Simulation summary

Calculations on Sc$_5$Mg$_4$Cu (space group P4/mmm) with DFT (r2SCAN) yield a mass per unit volume of 2.91 g/cc.
With DFT (r2SCAN), we obtain for Ag$_2$HgSnTeSe$_3$ (space group Cm) a mass per unit volume of 6.33 g/cc, an E$_{compound}$ − E$_{competing}$ phases of 12 meV per atom, a cohesive energy E$_c$ of 2.67 eV per atom and an electronic density of states at the Fermi level N(E$_F$) of 0.01 per eV per atom.
With DFT (r2SCAN), we obtain for CsPt$_8$Si$_8$ (space group I4$_1$/a) a mass per unit volume of 9.78 g/cc, an E$_{compound}$ − E$_{competing}$ phases of 32 meV per atom, a cohesive energy E$_c$ of 5.56 eV per atom and an electronic density of states at the Fermi level N(E$_F$) of 0.18 per eV per atom.
Calculations on Cr$_8$O$_{21}$ (space group P$\bar{1}$) with DFT (r2SCAN) yield a mass per unit volume of 3.09 g/cc, an E$_{compound}$ − E$_{competing}$ phases of 25 meV per atom and a cohesive energy E$_c$ of 4.82 eV per atom.